TiGeO4 [I-4m2, No. 119], (100) slab, TiGeO4 termination above TiGeO4, from the bulk band edges
functional: r2SCAN
surface ionization potential (IP): 7.44 eV

GaAl2N3 [I-4m2, No. 119], (100) slab, 4.7 Å film
functional: r2SCAN
surface ionization potential (IP): 5.43 eV

Nb2Pd3S8 [Pbam, No. 55], (110) slab, Pd termination above S, S and Nb, from the bulk band edges
functional: r2SCAN
surface ionization potential (IP): 5.72 eV

alpha-LiSiON, (010) slab
functional: r2SCAN
surface ionization potential (IP): 5.89 eV

Cu2MgSnTe4 [I-42m, No. 121], (101) slab, a half-occupied layer of Mg termination above Te, from the bulk band edges
functional: r2SCAN+rVV10
surface ionization potential (IP): 5.22 eV

lacunar spinel AlMo4S8 [F-43m, No. 216], (111) slab, Mo termination above 3 S, from the bulk band edges
functional: HSE06
surface ionization potential (IP): 3.76 eV

SrAg2GeS4 [I222, No. 23], (001) slab, 3.8 Å film
functional: HISS+SOC
surface ionization potential (IP): 6.52 eV

SrBi2O6 [P63/mcm], (0001) surface, ending in half a plane of Sr over 3 O, from the bulk band edges
functional: r2SCAN
surface ionization potential (IP): 5.49 eV